DFT-r2SCAN run on RbCa2NpO6 (R3) finished: O 2p electron count per atom (filled states) = 4.8, occupied O 2p band center relative to the valence band maximum = -1.59 eV